Calculated properties

With dielectric-dependent PBE0, we obtain for a Nb₀.₆Al₀.₄O₂.₁/4H-SiC stack (remark: a learned potential made the glass) a calculated band-gap energy of the gate insulator of 5.63 eV. With dielectric-dependent PBE0, we obtain for an In₀.₇Lu₀.₃O₀.₉₁N₀.₃₉/GaN stack (remark: a learned potential made the glass) a calculated band-gap energy of the gate insulator of 2.001 eV.